Calculated properties

EAM (force field) run on Al3FeCo2Ni2 (I4mm) finished: cell volume = 203.0 Å³, number of formula units Z = 2
r²SCAN run on Mg6GaO8 (Fm-3m) finished: cell volume = 589.2 Å³, number of atoms in the cell = 60